{"compound": "Ru2SrBaO6", "space_group": "No. 38", "system": "O-site N (site 2 of 4), 1 in 18", "method": "DFT (r2SCAN)", "average DOS within approximately ±0.4 eV of the Fermi level [states/eV per atom]": 0.240, "degree of spin polarisation around E_F [%]": -58.12, "highest spin moment of any atom [μ_B]": 1.210}
{"compound": "Rh4Li3O8", "space_group": "No. 166", "method": "DFT (r2SCAN)", "ρ_calc [g/cm3]": 6.08, "energy relative to the most stable decomposition products [meV per atom]": 47, "E_coh [eV atom⁻¹]": 4.57, "density of states at the Fermi level [per eV per atom]": 0.53}
{"compound": "antifluorite Na2Te", "method": "DFT (PBEsol)", "m_h* (harmonic average over directions) [m₀]": 0.617}
{"compound": "IrCaSi2", "space_group": "No. 63", "method": "linear response in r2SCAN", "e-ph coupling parameter λ from the r²SCAN meta-GGA": 0.70}
{"compound": "γ-VH2", "space_group": "No. 225", "method": "PW91", "average DOS within approximately ±0.2 eV of the Fermi level [states/eV per atom]": 0.485, "average Fermi velocity [10⁵ m/s]": 3.356}
{"compound": "C14 Al2Zr", "space_group": "No. 194", "system": "wavelength: 250, thickness: 10", "method": "PBE, from the optical spectrum", "ħω_p (Drude) [eV]": 2.20}
{"compound": "ordered Sn0.875Ge0.125", "space_group": "No. 215", "method": "DFT (PBEsol)", "average DOS within approximately ±0.4 eV of the Fermi level [states/eV per atom]": 0.102, "shear modulus (VRH average) [GPa]": 23.19, "Young's modulus (Voigt–Reuss–Hill average) [GPa]": 59.20, "highest phonon frequency at q = 0 for the cell used in the calculation [1/cm]": 201.9, "ΔH_mix from the Fd-3m end members Ge and Sn [meV per atom]": 21.17, "Poisson's ratio (Hill)": 0.276}
{"compound": "Mg2GeO4", "space_group": "Fd-3m", "experiment": "Mg2GeO4 (spinel, Fd-3m): optical gap 5.1 eV (film, spectroscopic ellipsometry)", "method": "hybrid DFT (HSE06)", "calculated direct gap E_g^dir [eV]": 5.22}
{"compound": "CaAl2Si2-type Mg2BaAs2", "method": "DFT (PBEsol)", "formation enthalpy [eV atom⁻¹]": -0.96}
{"compound": "Co3CuO6", "space_group": "No. 146", "method": "DFT (PBE)", "formation enthalpy [eV atom⁻¹]": -0.89}
{"compound": "CsNb2CSe2", "space_group": "P4/mmm", "method": "r2SCAN+rVV10", "highest nuclear quadrupole resonance frequency of ⁹³Nb [MHz]": 32.58}
{"compound": "LiFeSiO4", "space_group": "I-4", "method": "r2SCAN+rVV10", "ρ_calc [g/cm3]": 3.08, "energy relative to the most stable decomposition products [meV per atom]": 85, "E_coh [eV atom⁻¹]": 5.63}
{"compound": "RuIr2Zn", "space_group": "Cmcm", "method": "DFT (PBE)", "max. atomic moment [μ_B]": 0.55, "saturation magnetisation μ_0M_s [T]": 0.20, "magnitude of the spin polarisation of the Fermi-level density of states [%]": 4, "magnetic energy difference ΔE = E_other − E_FM (lowest-energy other order) [meV per magnetic atom]": 6}
{"compound": "NaCu2S2", "space_group": "Pnnm", "method": "rev-vdW-DF2", "ρ_calc [g/cm3]": 3.90, "energy relative to the most stable decomposition products [meV per atom]": 46, "density of states at the Fermi level [per eV per atom]": 0.47}
{"compound": "SnRhCoTi", "space_group": "No. 216", "method": "DFT (r2SCAN)", "magnetization M [μ_B/atom]": 0.50}
{"compound": "Tl2K2OBr2", "space_group": "No. 139", "method": "rev-vdW-DF2", "volume per atom [Å³ per atom]": 32.6}
{"compound": "MoWS2Se2", "space_group": "No. 8", "system": "two-dimensional (2D) nanosheet, 3 layers", "method": "PBE+D3(BJ)", "cleavage energy [J/m2]": 0.56}
{"compound": "AgNaSe", "space_group": "No. 63", "method": "hybrid DFT (HSE06)", "formation enthalpy [eV atom⁻¹]": -0.68}
{"compound": "GaGe2SbTe5", "space_group": "P3m1", "system": "neutral Te vacancy (next to 6 Ge), 36-atom cell, from the pure elements", "method": "PET-MAD-S 1.6 (machine-learned potential)", "remark": "doubtful: it includes the strain energy of another functional's geometry", "ΔE_f [eV]": 1.34}
{"compound": "Na3Br3Cl2O4", "space_group": "No. 12", "system": "gap: HSE06, wavelength: 589, thickness: 500", "method": "DFT (r2SCAN)", "calculated Kane energy E_P of the lowest direct interband transition [eV]": 0.19}
{"compound": "PtZrGe", "space_group": "No. 216", "method": "PET-OMAD-S (machine-learned potential)", "polycrystalline longitudinal sound velocity [km s⁻¹]": 4.683, "polycrystalline transverse sound velocity [km s⁻¹]": 2.381, "elastic-constant Debye temperature T_D [K]": 296.6}
{"compound": "AcKO2", "space_group": "No. 15", "method": "DFT (r2SCAN)", "high-frequency dielectric constant": 3.45, "minimum optical vibrational frequency [1/cm]": 52, "maximum phonon frequency ω_max at Γ (with NAC) [1/cm]": 470, "ν(K) for oscillation in unison with its own images [1/cm]": 141}
{"compound": "ordered Hf0.25Ti0.75C", "space_group": "No. 221", "method": "DFT (PBEsol)", "incompressibility [GPa]": 259}
{"compound": "AlCsI4", "space_group": "No. 121", "method": "hybrid DFT (HSE06)", "calculated direct gap E_g^dir [eV]": 4.45}
{"compound": "VF2", "space_group": "P42/mnm", "method": "r2SCAN+rVV10", "magnetization M [μ_B/atom]": 0.00}
{"compound": "AlBeLiF6", "space_group": "No. 149", "method": "r2SCANh", "calculated VBM–CBM gap [eV]": 10.57}
{"compound": "AlBP2", "space_group": "No. 156", "method": "HSEsol", "calculated VBM–CBM gap [eV]": 1.00}
{"compound": "ZnAsP", "space_group": "No. 33", "method": "r2SCANh", "formation enthalpy [eV atom⁻¹]": -0.27}
{"compound": "half-Heusler TiCoSb", "space_group": "F-43m", "method": "hybrid DFT (HSE06)", "calculated direct gap E_g^dir [eV]": 2.40}
{"compound": "Cu3K2O6", "space_group": "No. 12", "method": "DFT (r2SCAN)", "ρ_calc [g/cm3]": 3.61, "energy relative to the most stable decomposition products [meV per atom]": 58, "E_coh [eV atom⁻¹]": 3.70, "density of states at the Fermi level [per eV per atom]": 0.41}
{"compound": "Cs2P3", "space_group": "No. 167", "method": "r2SCAN+rVV10", "ρ_calc [g/cm3]": 3.48, "energy relative to the most stable decomposition products [meV per atom]": 19, "E_coh [eV atom⁻¹]": 3.04}
{"compound": "Ba2PI", "space_group": "R-3m", "method": "DFT (PBEsol)", "volume per atom [Å³ per atom]": 38.7}